DFT results

Mg-Pt-Au compound Mg3Pt2Au [P4/mmm] by DFT (r2SCAN) -> real dielectric function ε_1(633 nm) -16, imaginary permittivity ε″ at 633 nm 15
Tm-Co-Ga compound TmCoGa5 [P4/mmm] by DFT (r2SCAN) -> real dielectric function ε_1(633 nm) 7.7, imaginary permittivity ε″ at 633 nm 23